{"compound": "CrTi3Te6", "space_group": "#148", "method": "DFT-r2SCAN", "V_zz(Cr) [×10²¹ V/m²]": -1.09, "quadrupole asymmetry parameter for chromium": 0.00, "Cr NQCC (absolute value) [MHz]": 3.94, "maximum chromium nuclear quadrupole resonance (NQR) frequency [MHz]": 1.97, "V_zz(Te) [×10²¹ V/m²]": 9.61, "quadrupole asymmetry parameter for tellurium": 0.37}
{"compound": "CeCr2Si2C", "space_group": "#123", "method": "DFT-r2SCAN", "V_zz(C) [×10²¹ V/m²]": 2.10, "quadrupole asymmetry parameter for carbon": 0.00}
{"compound": "BaSrB12", "space_group": "#225", "method": "DFT-r2SCAN", "V_zz(Ba) [×10²¹ V/m²]": 0.00, "V_zz(Sr) [×10²¹ V/m²]": 0.00, "V_zz(B) [×10²¹ V/m²]": -1.00, "quadrupole asymmetry parameter for boron": 0.03, "B NQCC (absolute value) [MHz]": 0.982, "maximum boron nuclear quadrupole resonance (NQR) frequency [MHz]": 0.491}
{"compound": "TlBi2NiO6", "space_group": "#146", "method": "r2SCAN+U", "V_zz(Tl) [×10²¹ V/m²]": 15.3, "quadrupole asymmetry parameter for thallium": 0.00, "V_zz(Ni) [×10²¹ V/m²]": -0.165, "quadrupole asymmetry parameter for nickel": 0.00, "Ni NQCC (absolute value) [MHz]": 0.648, "maximum nickel nuclear quadrupole resonance (NQR) frequency [MHz]": 0.324}
{"compound": "La4NiPt2", "space_group": "#12", "method": "DFT-r2SCAN", "V_zz(Ni) [×10²¹ V/m²]": -8.57, "quadrupole asymmetry parameter for nickel": 0.62, "Ni NQCC (absolute value) [MHz]": 33.6, "maximum nickel nuclear quadrupole resonance (NQR) frequency [MHz]": 17.8}
{"compound": "Y2Fe4RhB4", "space_group": "Fmmm", "method": "DFT-r2SCAN", "V_zz(Y) [×10²¹ V/m²]": -7.98, "quadrupole asymmetry parameter for yttrium": 0.78, "V_zz(Rh) [×10²¹ V/m²]": 9.12, "quadrupole asymmetry parameter for rhodium": 0.02, "V_zz(B) [×10²¹ V/m²]": 0.87, "quadrupole asymmetry parameter for boron": 0.32}
{"compound": "ScMg2Pt", "space_group": "Cmcm", "method": "DFT-r2SCAN", "V_zz(Sc) [×10²¹ V/m²]": 5.28, "quadrupole asymmetry parameter for scandium": 0.46, "Sc NQCC (absolute value) [MHz]": 28.1, "maximum scandium nuclear quadrupole resonance (NQR) frequency [MHz]": 5.89, "V_zz(Mg) [×10²¹ V/m²]": -1.45, "quadrupole asymmetry parameter for magnesium": 0.80}
{"compound": "Ni2RhPd", "space_group": "#47", "method": "DFT-r2SCAN", "V_zz(Ni) [×10²¹ V/m²]": -1.65, "quadrupole asymmetry parameter for nickel": 0.56, "Ni NQCC (absolute value) [MHz]": 6.47, "maximum nickel nuclear quadrupole resonance (NQR) frequency [MHz]": 3.40, "V_zz(Rh) [×10²¹ V/m²]": 0.52, "quadrupole asymmetry parameter for rhodium": 0.43}
{"compound": "CaCoTa2N4", "space_group": "Cmcm", "method": "DFT-r2SCAN", "V_zz(Ca) [×10²¹ V/m²]": 2.87, "quadrupole asymmetry parameter for calcium": 0.23, "Ca NQCC (absolute value) [MHz]": 2.84, "maximum calcium nuclear quadrupole resonance (NQR) frequency [MHz]": 0.605, "V_zz(Co) [×10²¹ V/m²]": 5.37, "quadrupole asymmetry parameter for cobalt": 0.22}
{"compound": "SnSO4", "space_group": "P21/c", "method": "DFT-r2SCAN", "V_zz(Sn) [×10²¹ V/m²]": -17.8, "quadrupole asymmetry parameter for tin": 0.07, "V_zz(S) [×10²¹ V/m²]": -2.25, "quadrupole asymmetry parameter for sulfur": 0.82, "S NQCC (absolute value) [MHz]": 3.78, "maximum sulfur nuclear quadrupole resonance (NQR) frequency [MHz]": 2.09}
{"compound": "BaFe4Sb2O12", "space_group": "#87", "method": "r2SCAN+U", "V_zz(Sb) [×10²¹ V/m²]": 4.84, "quadrupole asymmetry parameter for antimony": 0.24, "Sb NQCC (absolute value) [MHz]": 63.5, "maximum antimony nuclear quadrupole resonance (NQR) frequency [MHz]": 18.8}
{"compound": "NiPt6Al", "space_group": "#69", "method": "DFT-r2SCAN", "V_zz(Ni) [×10²¹ V/m²]": 1.49, "Ni NQCC (absolute value) [MHz]": 5.82, "maximum nickel nuclear quadrupole resonance (NQR) frequency [MHz]": 3.06, "V_zz(Al) [×10²¹ V/m²]": -1.13, "quadrupole asymmetry parameter for aluminum": 0.38}
{"compound": "Rb2GeW3O12", "space_group": "#5", "method": "DFT-r2SCAN", "V_zz(Rb) [×10²¹ V/m²]": -1.56, "quadrupole asymmetry parameter for rubidium": 0.30, "Rb NQCC (absolute value) [MHz]": 5.03, "maximum rubidium nuclear quadrupole resonance (NQR) frequency [MHz]": 2.55, "V_zz(Ge) [×10²¹ V/m²]": -1.13, "quadrupole asymmetry parameter for germanium": 0.52}
{"compound": "HgGa2TeSe3", "space_group": "#1", "method": "r2SCAN+rVV10", "V_zz(Te) [×10²¹ V/m²]": -23.8, "quadrupole asymmetry parameter for tellurium": 0.40}
{"compound": "Ti3TaS8", "space_group": "R-3m", "method": "r2SCAN+rVV10", "V_zz(Ti) [×10²¹ V/m²]": -2.38, "quadrupole asymmetry parameter for titanium": 0.47, "Ti NQCC (absolute value) [MHz]": 14.2, "maximum titanium nuclear quadrupole resonance (NQR) frequency [MHz]": 2.97, "V_zz(Ta) [×10²¹ V/m²]": -11.0, "quadrupole asymmetry parameter for tantalum": 0.01}
{"compound": "Ra2Pt3O8", "space_group": "#12", "method": "DFT-r2SCAN", "V_zz(Ra) [×10²¹ V/m²]": -56.5, "quadrupole asymmetry parameter for radium": 0.25}
{"compound": "YPt2Si2", "space_group": "#139", "method": "DFT-r2SCAN", "V_zz(Y) [×10²¹ V/m²]": -1.23, "quadrupole asymmetry parameter for yttrium": 0.00, "quadrupole asymmetry parameter for silicon": 0.00}
{"compound": "PbMn3(BO3)4", "space_group": "#155", "method": "r2SCAN+U", "V_zz(Pb) [×10²¹ V/m²]": -8.90, "quadrupole asymmetry parameter for lead": 0.00, "V_zz(Mn) [×10²¹ V/m²]": -5.30, "quadrupole asymmetry parameter for manganese": 0.12, "Mn NQCC (absolute value) [MHz]": 42.3, "maximum manganese nuclear quadrupole resonance (NQR) frequency [MHz]": 12.7}
{"compound": "FrAsTeO6", "space_group": "#149", "method": "DFT-r2SCAN", "V_zz(Fr) [×10²¹ V/m²]": -43.6, "quadrupole asymmetry parameter for francium": 0.00, "V_zz(As) [×10²¹ V/m²]": 1.00, "quadrupole asymmetry parameter for arsenic": 0.00, "As NQCC (absolute value) [MHz]": 7.54, "maximum arsenic nuclear quadrupole resonance (NQR) frequency [MHz]": 3.77}
{"compound": "GeSb2Te4 (GST-124)", "space_group": "#160", "method": "r2SCAN+rVV10", "V_zz(Ge) [×10²¹ V/m²]": -2.09, "quadrupole asymmetry parameter for germanium": 0.00, "Ge NQCC (absolute value) [MHz]": 9.88, "maximum germanium nuclear quadrupole resonance (NQR) frequency [MHz]": 1.65}
{"compound": "ZrRhZn", "space_group": "#63", "method": "DFT-r2SCAN", "V_zz(Zn) [×10²¹ V/m²]": 7.89, "quadrupole asymmetry parameter for zinc": 0.43, "Zn NQCC (absolute value) [MHz]": 23.3, "maximum zinc nuclear quadrupole resonance (NQR) frequency [MHz]": 6.75}
{"compound": "Ni3Zn", "space_group": "#139", "method": "DFT-r2SCAN", "V_zz(Zn) [×10²¹ V/m²]": -0.36, "quadrupole asymmetry parameter for zinc": 0.00, "Zn NQCC (absolute value) [MHz]": 1.05, "maximum zinc nuclear quadrupole resonance (NQR) frequency [MHz]": 0.315}
{"compound": "Y6BiSe3S2", "space_group": "#12", "method": "DFT-r2SCAN", "V_zz(Bi) [×10²¹ V/m²]": 4.43, "quadrupole asymmetry parameter for bismuth": 0.04, "Bi NQCC (absolute value) [MHz]": 45.2, "maximum bismuth nuclear quadrupole resonance (NQR) frequency [MHz]": 7.54, "V_zz(S) [×10²¹ V/m²]": -0.96, "quadrupole asymmetry parameter for sulfur": 0.03}
{"compound": "Mg6Rh5Sn", "space_group": "#71", "method": "DFT-r2SCAN", "V_zz(Sn) [×10²¹ V/m²]": 12.8, "quadrupole asymmetry parameter for tin": 0.34}